DFT results

A15 Nb3Sn in Pm-3n by r²SCAN, harmonic, at constant volume -> CV(298 K) from r2SCAN harmonic phonons 95.6 J/(mol K); vs experiment: heat capacity = 100 J/(mol K) (300 K)
AuK2Sb in Cmcm by r²SCAN+rVV10 -> vibrational entropy at 50 K 44.4 J/(mol K), vibrational entropy at 100 K 94.8 J/(mol K), vibrational entropy at 200 K 157.6 J/(mol K), vibrational entropy at 298 K 196.4 J/(mol K), vibrational entropy at 600 K 265.2 J/(mol K), vibrational entropy at 1000 K 316.0 J/(mol K)
ZrNiGe in P63mc by r2SCAN -> E_above_hull 31 meV per atom, atomisation energy per atom 5.57 eV per atom, total DOS at the Fermi energy 0.20 per eV per atom, bare linear specific-heat coefficient γb 1.41 mJ/(mol K²), mass density 7.76 g/cm3
V4PdSe8 in F-43m by r2SCAN -> E_above_hull 60 meV per atom, atomisation energy per atom 4.10 eV per atom, total DOS at the Fermi energy 0.60 per eV per atom, bare linear specific-heat coefficient γb 18.5 mJ/(mol K²), mass density 5.78 g/cm3
CuLiO2 in I4_1/amd by r²SCAN+U+rVV10, harmonic -> first phononic bandgap edge ratio f_upper/f_lower from r2SCAN+U (1 when there is no gap) 1, phonon zero-point energy EZP from r2SCAN with a Hubbard U correction 68.9 meV per atom, vibrational entropy at 298 K (r2SCAN+U) 62.4 J/(mol K), heat capacity per unit volume at 298 K in the harmonic approximation (r2SCAN+U with van der Waals corrections) 3.82 MJ/(m³·K)
CrMo3V2 in Cmmm by r2SCAN -> E_above_hull 74 meV per atom, atomisation energy per atom 4.99 eV per atom, total DOS at the Fermi energy 0.52 per eV per atom, bare linear specific-heat coefficient γb 7.32 mJ/(mol K²), mass density 8.70 g/cm3
BiIr2O7 in Imma by PET-OMat, harmonic, on a structure that the potential relaxed and DFT didn't -> MLIP ratio of the top to the bottom of the first phonon gap (1 if gapless) 1.26, EZP (ML potential) 63.9 meV per atom, S_vib (298 K, MLIP) 216 J/(mol K)
AlScN2 in R-3m by PBEsol -> lowest ω_opt(Γ) (< 0 if imaginary) 167.2 cm-1, direction-averaged CLTE at 300 K 7.849 ×10⁻⁶ K⁻¹, linear thermal expansion coefficient perpendicular to the c axis at 300 K 7.923 ×10⁻⁶ K⁻¹, linear expansion coefficient α∥c at 300 K 7.700 ×10⁻⁶ K⁻¹, overall Grueneisen parameter (T = 300 K) 1.796, Cp (300 K) 72.32 J/(mol K)
Ga2PtLa8 in C2/m by r2SCAN -> E_above_hull 39 meV per atom, atomisation energy per atom 4.38 eV per atom, total DOS at the Fermi energy 0.79 per eV per atom, bare linear specific-heat coefficient γb 20.4 mJ/(mol K²), mass density 7.10 g/cm3, E_form (SOC) -0.487 eV per atom
Pu3CuS6 in Cmc2_1 by r2SCAN -> E_above_hull 7 meV per atom, atomisation energy per atom 4.83 eV per atom, total DOS at the Fermi energy 0.84 per eV per atom, bare linear specific-heat coefficient γb 19.7 mJ/(mol K²), mass density 7.29 g/cm3, E_form (SOC) -1.701 eV per atom
Al5MoTi2 in Pmmm by PBEsol+DMFT -> γ 13.544 mJ/(mol K²)
CuInTeS in I212121 by r²SCAN+rVV10 -> vibrational entropy at 50 K 25.6 J/(mol K), vibrational entropy at 100 K 62.4 J/(mol K), vibrational entropy at 200 K 117.6 J/(mol K), vibrational entropy at 298 K 154.4 J/(mol K), vibrational entropy at 600 K 222.0 J/(mol K), vibrational entropy at 1000 K 272.4 J/(mol K)